BaMg2Ga2 (I4/mmm) by r²SCAN -> energy above hull (E_hull) 0.0 meV per atom, atomisation energy per atom 2.62 eV atom⁻¹, density of states at the Fermi level 0.43 per eV per atom, bare linear specific-heat coefficient γ_b 5.10 mJ/(mol K²), mass per unit volume 4.19 g/cm^3
Ba3LaS4 (Cmmm) by r2SCAN+rVV10 -> energy above hull (E_hull) 33 meV per atom, atomisation energy per atom 5.32 eV atom⁻¹, density of states at the Fermi level 0.26 per eV per atom, bare linear specific-heat coefficient γ_b 4.96 mJ/(mol K²), mass per unit volume 4.66 g/cm^3
Fe2Ni5Zn (I4/mmm) by r²SCAN -> energy above hull (E_hull) 55 meV per atom, atomisation energy per atom 4.36 eV atom⁻¹, density of states at the Fermi level 0.65 per eV per atom, bare linear specific-heat coefficient γ_b 12.16 mJ/(mol K²), mass per unit volume 8.80 g/cm^3
RhPtZn2 (P4/mmm) by r²SCAN -> energy above hull (E_hull) 18 meV per atom, atomisation energy per atom 4.08 eV atom⁻¹, density of states at the Fermi level 0.25 per eV per atom, bare linear specific-heat coefficient γ_b 2.40 mJ/(mol K²), mass per unit volume 13.04 g/cm^3, ΔE_f with SOC -0.545 eV atom⁻¹